Q: What does DFT (LDA) give for HgSnSTe (P4/mmm)?
A: The cell volume V (4 atoms) is 100.9 Å³.

Task: estimate the DFT-r2SCAN result for RuVMoC (P-3m1).
Answer: cell volume V 96.67 Å³ and number of atoms in the cell 8

Task: estimate the DFT-r2SCAN result for InSn3 (P-4m2).
Answer: cell volume V (4 atoms) 141.4 Å³

Task: estimate the DFT-PBEsol result for VSi₂ (vanadium disilicide) (I4/mmm).
Answer: cell volume V 75.66 Å³ and number of atoms in the cell 6

Task: estimate the MACE-MPA-0 (machine-learned potential) result for alumotantite (aluminum orthotantalate).
Answer: cell volume V (Z = 4) 248.0 Å³

Task: estimate the DFT-r2SCAN result for In₂RhIrFe₂Hf₂ (P-4m2).
Answer: cell volume V 126.8 Å³ and number of atoms in the cell 8

Q: What does mBEEF give for Fe₃VSe₄ (P-43m) (remark: doubtful)?
A: The cell volume V is 183.5 Å³, the number of formula units Z is 1 and the volume per atom is 22.94 Å³.

Q: What does r2SCAN+D3(BJ)-ATM give for NbCaO₃ (R3c)?
A: The cell volume V (hexagonal axes, 30 atoms) is 369.3 Å³.

Task: estimate the DFT-PBEsol result for MnAu5In (P4/mmm).
Answer: cell volume V 129.2 Å³ and number of formula units Z 1

Q: What does r2SCAN+rVV10 give for AlAg₃La₂ (Fmmm)?
A: The cell volume V is 1146 Å³, the number of formula units Z is 8 and the volume per atom is 23.87 Å³.

Task: estimate the DFT-r2SCAN result for ErNiO3 (Pnma).
Answer: cell volume V (Z = 4) 205.8 Å³

Task: estimate the DFT-r2SCAN result for Sn₆CuSr (P4/mmm).
Answer: cell volume V 226.7 Å³ and number of atoms in the cell 8